Calculated properties

We ran HSE06 on the Ca-Cd-Ga compound CaCdGa3 (space group F222) and found that its unit-cell volume is 425.9 Å³ and its number of atoms in the cell is 20.